MgZn3SeTe3 in R3m by PBEsol → heat of formation -0.6 eV/atom
CaMg9Zn3 in C2/m by r2SCAN → ħω_p (intraband, unscreened) 5.10 eV, minimum unscreened ħω_p over polarizations 4.74 eV, energy of the lowest plasmon mode 11.07 eV, Q_LSP (−ε′/ε″) at 633 nm 1.4, solar absorptance αs (opaque) 18 %, light transmittance τv of a 10 nm layer 20 %